Mn13(As3O6)4(OH)14 in P-1 was studied in r2SCAN+U+rVV10, where its E_f equals -1.52 eV per atom.
UOSe (uranium oxyselenide) in P4/nmm was studied in DFT (r2SCAN), where its E_f equals -2.69 eV per atom.